Calculated properties

Within r2SCAN meta-GGA, monoclinic CaAgGa [C2/m] is found to have a Re(ε) at 633 nm of -7.4 and an ε″(633 nm) of 20.